Task: estimate the r²SCAN+rVV10 result for Pnma Ni3B(001) on I4/mmm Ba2ZrS4(001) (remark: this method failed a lab check: work of separation).
Answer: work per unit area to separate the interface into two free surfaces 1.63 J m-2

Q: What does r²SCAN give for BaSrTiO4 (I4mm)?
A: The maximum phonon frequency is 769 1/cm, the ωLO,max at Γ is 656 1/cm, the DOS-weighted average phonon frequency ωav is 284 1/cm, the Debye temperature from the mean phonon frequency is 545 K, the largest frequency gap in the phonon band structure is 75 1/cm and the ZPE is 52.9 meV per atom.

Q: What does HSE give for a random alloy of Ni0.75Mg0.25O (Fm-3m)?
A: The theoretical band gap is 4.7 eV.

Q: What does r²SCAN give for rhombohedral Ti₂Ni₃Zn₂ (R3̄m, No. 166)?
A: The bulk resistivity times mean free path along the axis where the product is largest is 21.6 ×10⁻¹⁶ Ω m² and the spin polarization of the current is 1 %.

Task: estimate the r²SCAN+rVV10 result for a-Hf₀.₆₅Ba₀.₃₅O₀.₉₉N₀.₄₄ (remark: a learned potential made the glass).
Answer: optical dielectric constant 4.47 and static dielectric constant 19.1

Task: estimate the r²SCAN+rVV10 result for Rb12PuO7 (R-3).
Answer: magnitude of ms(Pu) with SOC 0.09 μ_B and spin contribution to the total magnetic moment with SOC 0.04 μB per formula unit

Q: What does r²SCAN give for monoclinic Sc₄RuAl (C2/c, No. 15)?
A: The Ru-site Vzz is -13.6 ×10²¹ V/m², the asymmetry parameter of the electric field gradient at Ru is 0.99, the Ru NQCC (absolute value) is 152 MHz, the highest Ru NQR frequency is 40.2 MHz, the Al-site Vzz is 1.75 ×10²¹ V/m² and the asymmetry parameter of the electric field gradient at Al is 0.24.

Q: What does r²SCAN+rVV10 give for monoclinic C₁₀H₁₄CuIS₂ (C2/m, No. 12)?
A: The closest C–H contact distance is 1.08 Å, the shortest C–C distance is 1.39 Å, the closest C–S contact distance is 1.78 Å, the closest Cu–S contact distance is 2.28 Å and the closest Cu–I contact distance is 2.64 Å.

Task: estimate the revTPSS result for orthorhombic La₂NiIrSi₂ (Imm2, No. 44).
Answer: E_form -0.8 eV/atom

Q: What does r²SCAN give for triclinic Li₂ZnW₂O₈ (P1̄, No. 2)?
A: The theoretical band gap is 3.7 eV.

Q: What does r²SCAN give for Be2SiON2 (Pmc21)?
A: The mass density is 3.17 g/cc, the decomposition energy ΔEd (compound minus competing phases) is 26 meV per atom and the cohesive energy Ec is 6.01 eV/atom.

Q: What does r²SCAN+rVV10 give for an InGaAs₂(100) (P4̄m2) [zincblende (110)]/germanium(110) (Fd3̄m) heterostructure (remark: not checked against measurements)?
A: The VBO (InGaAs₂ relative to Ge) is -0.42 eV and the CBO (InGaAs₂ relative to Ge) is -0.55 eV.

Q: What does r²SCAN+U give for triclinic Sr₁₆Co₂Fe₆Mo₈O₄₅ (P1, No. 1)?
A: The net magnetization is 0.2 μ_B/atom.

Q: What does r²SCAN+rVV10 give for tantalum ditelluride (201̄) (C2/m) on top of chromium aluminum carbide (0001) (P6₃/mmc)?
A: The work per unit area to separate the interface into two free surfaces is 2.01 J m-2, the minimum distance across the interface d_min is 2.51 Å and the Φ(TaTe₂) − Φ(Cr₂AlC) is 0.20 eV.

Task: estimate the r²SCAN+rVV10 result for P4mm PbTiO3(100) on F-43m InSb(110).
Answer: work per unit area to separate the interface into two free surfaces 0.36 J m-2, minimum distance across the interface d_min 2.16 Å and interface dipole barrier -0.07 eV

As measured, ZnTe (F-43m) has a shear modulus of 23 GPa (polycrystal, 298 K), a Young's modulus of 64 GPa (zincblende, isotropic polycrystal average), a Poisson's ratio of 0.3, a C11 of 71.34 GPa (cubic, single crystal, 298 K, constant E) and a C12 of 40.7 GPa (cubic).
Task: estimate the vdW-DF2 result for sphalerite zinc telluride.
Answer: shear modulus of a randomly oriented polycrystal 18.8 GPa, polycrystalline Young's modulus E 47.7 GPa, effective isotropic Poisson ratio 0.271, stiffness matrix element C11 51.2 GPa, stiffness matrix element C12 26.5 GPa and stiffness matrix element C13 26.5 GPa